Simulation summary

HSE06 gives ScAg5As (P4/mmm) an E<sub>f</sub> of 0.03 eV/atom.